## MoIrCu4 in F-43m
GGA-PBEsol results
unit cell volume: 292.0 Å³
number of formula units Z: 4

## AlGaSiS4 in I222, No. 23
r²SCAN results
unit cell volume (Z = 2): 333.9 Å³

## AlKS2 in I-42d, No. 122
rev-vdW-DF2 results
unit cell volume: 395.6 Å³
number of formula units Z: 4
volume per atom: 24.73 Å³

## Pt6FeMn3 in Cm, No. 8
r²SCAN results
unit cell volume (20 atoms): 294.2 Å³
volume per atom: 14.71 Å³

## Ta3Al in Immm, No. 71
MACE-MPA-0 (machine-learned potential) results
unit cell volume: 139.2 Å³
number of formula units Z: 2
volume per atom: 17.40 Å³

## Ba2KBr5 in Immm, No. 71
r2SCAN+rVV10 results
unit cell volume (16 atoms): 612.5 Å³

## ZrNbP in I4/mmm
optB88-vdW results
unit-cell volume: 208.7 Å³
number of formula units Z: 4

## NiScF7 in P21
r2SCAN+U results
unit cell volume: 206.8 Å³
number of formula units Z: 2

## Cd5S2Se2Te in I-4m2, No. 119
Stillinger-Weber (force field) results
unit-cell volume: 552.8 Å³
number of formula units Z: 2

## MoBaO4 in I41/amd, No. 141
GGA-PBEsol results
unit-cell volume (Z = 4): 449.6 Å³
volume per atom: 18.73 Å³

## chalcopyrite InAgS2
GGA-PBE results
unit cell volume (16 atoms): 404.0 Å³

## Mn15Ca8LiSb16 in Cm, No. 8
r2SCAN+rVV10 results
volume of the unit cell: 2074 Å³
number of atoms in the cell: 80

## CaCsBr3 in P63/mmc, No. 194
GGA-PBE results
unit cell volume (Z = 2): 402.1 Å³

## Ga3V8Mo4S24 in P1
r²SCAN results
cell volume V (Z = 1): 691.5 Å³

## diamond cubic Si in Fd-3m
PET-OMat-S (machine-learned potential) results
unit cell volume (8 atoms): 163.4 Å³
volume per atom: 20.42 Å³

## PdRb2S2 in Immm, No. 71
r2SCAN+rVV10 results
volume of the unit cell (Z = 2): 258.6 Å³
volume per atom: 25.86 Å³

## MgMoNi6 in P4/mmm
r²SCAN results
conventional cell volume: 92.80 Å³
number of atoms in the cell: 8

## MnWC2 in Amm2
PET-OMat-S (machine-learned potential) results
conventional cell volume (Z = 2): 74.12 Å³
volume per atom: 9.265 Å³

## Ni3PtO6 in R3, No. 146
r²SCAN results
unit cell volume (hexagonal axes, Z = 3): 291.0 Å³

## In3Na in Pm-3m, No. 221
r²SCAN results
cell volume V: 100.0 Å³
number of formula units Z: 1

## Cr2CaSrO8 in I-4m2, No. 119
HSE results
conventional cell volume: 351.8 Å³
number of atoms in the cell: 24

## Hf2V4Ga3C3 in C2/c
r²SCAN results
unit-cell volume: 615.4 Å³
number of atoms in the cell: 48

## Zr4SiGe7 in Cm, No. 8
r2SCAN+SOC results
unit-cell volume: 433.4 Å³
number of atoms in the cell: 24
volume per atom: 18.06 Å³

## GdLiO2 in R-3m, No. 166
r²SCAN results
volume of the unit cell (hexagonal axes, 12 atoms): 152.5 Å³
volume per atom: 12.71 Å³

## HfLa2N2Te2 in P-6m2, No. 187
r²SCAN results
conventional cell volume (7 atoms): 163.0 Å³

## 4H-ZnS
DFT-LDA results
unit cell volume (Z = 4): 149.7 Å³
volume per atom: 18.71 Å³

## Mn4K2GeTe3 in Amm2, No. 38
r2SCAN+rVV10 results
cell volume V: 547.8 Å³
number of atoms in the cell: 20
volume per atom: 27.39 Å³

## MgPbSSe in Pmm2, No. 25
GGA-PBEsol results
conventional cell volume (4 atoms): 99.72 Å³

## VGa2ZnO6 in C2/c, No. 15
r2SCAN+U results
cell volume V (Z = 4): 456.4 Å³
volume per atom: 11.41 Å³

## InBr in Cmcm, No. 63
HSE06+D3 results
unit cell volume (Z = 4): 245.3 Å³

## AuKRbP in P21/m, No. 11
r²SCAN results
volume of the conventional unit cell (8 atoms): 237.3 Å³
volume per atom: 29.67 Å³

## GeO2 in Cc, No. 9
r²SCAN results
unit cell volume: 388.3 Å³
number of atoms in the cell: 24